Calculated properties

Calculations on a self-trapped electron in alpha-GeSe (space group Pnma) with r2SCAN+rVV10 (remark: no self-trapped carrier was found) yield a trapping energy of 0.00 eV.
With r²SCAN, we obtain for a small hole polaron in tetragonal AgGaMg2S4 (space group I-42m, #121) a trapping energy of 0.17 eV, a level above valence band of 0.50 eV and a distortion energy of 0.33 eV.
With r2SCAN+rVV10, we obtain for electron self-trapping in orthorhombic AuNa2Sb (space group Cmcm, #63) (remark: no self-trapped carrier was found) a trapping energy of 0.00 eV.
Calculations on a small hole polaron in rhombohedral Ca2Hf7O16 (space group R-3, #148) with r²SCAN yield a trapping energy of 0.66 eV, a level above valence band of 1.90 eV, a distortion energy of 1.24 eV and a hopping barrier of 0.40 eV.
Calculations on electron self-trapping in orthorhombic HgP2 (space group Pna2_1, #33) with r²SCAN (remark: no self-trapped carrier was found) yield a trapping energy of 0.00 eV.
With r²SCAN, we obtain for a self-trapped electron in antifluorite Na2S (space group Fm-3m) (remark: no self-trapped carrier was found) a trapping energy of 0.00 eV.
With r²SCAN, we obtain for electron self-trapping in triclinic O14Pb5Ti5 (space group P1, #1) a trapping energy of 0.10 eV, a level below conduction band of 0.52 eV and a distortion energy of 0.42 eV.
Calculations on a small hole polaron in chalcopyrite MgP2Sn with r²SCAN (remark: no self-trapped carrier was found) yield a trapping energy of 0.00 eV.
Calculations on electron self-trapping in orthorhombic Sc2Se3 (space group Fddd, #70) with r²SCAN (remark: no self-trapped carrier was found) yield a trapping energy of 0.00 eV.
With r²SCAN, we obtain for a self-trapped hole in MgZn7O8 (space group P3m1) (remark: no self-trapped carrier was found) a trapping energy of 0.00 eV.
With r²SCAN, we obtain for a small hole polaron in hexagonal CuGeS7Y3 (space group P6_3, #173) a trapping energy of 0.10 eV, a level above valence band of 0.42 eV and a distortion energy of 0.32 eV.
Calculations on a self-trapped hole in Mg2SnS4 (space group Pnma) with r²SCAN yield a trapping energy of 0.10 eV, a level above valence band of 0.64 eV and a distortion energy of 0.54 eV.
Calculations on a small hole polaron in rhombohedral Li7NbO6 (space group R3, #146) with r²SCAN (remark: The perfect crystal gains by a distortion that a defect or a carrier set off in another calculation, so it is probably unstable at 0 K, and these numbers are for the undistorted form) yield a trapping energy of 0.87 eV, a level above valence band of 2.35 eV, a distortion energy of 1.48 eV and a hopping barrier of 0.48 eV.
With r²SCAN, we obtain for electron self-trapping in cubic ordered Mg0.25Cd0.75O (space group P-43m, #215) (remark: no self-trapped carrier was found) a trapping energy of 0.00 eV.
With r²SCAN, we obtain for a small hole polaron in skutterudite Ge3Rh2Se3 (remark: no self-trapped carrier was found) a trapping energy of 0.00 eV.
With r2SCAN+rVV10, we obtain for a self-trapped electron in CdInAsS (space group R3m) (remark: no self-trapped carrier was found) a trapping energy of 0.00 eV.
Calculations on a small hole polaron in tetragonal AsKLi2Se4 (space group I-42m, #121) with r2SCAN+rVV10 (remark: no self-trapped carrier was found) yield a trapping energy of 0.00 eV.
Calculations on a self-trapped electron in HgPbP14 (space group Pnma) with r²SCAN (remark: no self-trapped carrier was found) yield a trapping energy of 0.00 eV.
With r²SCAN, we obtain for a small hole polaron in tetragonal Be2GeP4Si (space group I-4, #82) (remark: no self-trapped carrier was found) a trapping energy of 0.00 eV.
With r²SCAN, we obtain for a small hole polaron in orthorhombic CaO11P4 (space group Cmce, #64) a trapping energy of 1.38 eV, a level above valence band of 2.94 eV and a distortion energy of 1.56 eV.
With r²SCAN, we obtain for electron self-trapping in tetragonal Ag2BGaO4 (space group I-4, #82) (remark: no self-trapped carrier was found) a trapping energy of 0.00 eV.
Calculations on a small hole polaron in monoclinic BiI5Sr4 (space group C2/m, #12) with r2SCAN+rVV10 yield a trapping energy of 0.05 eV, a level above valence band of 0.51 eV and a distortion energy of 0.46 eV.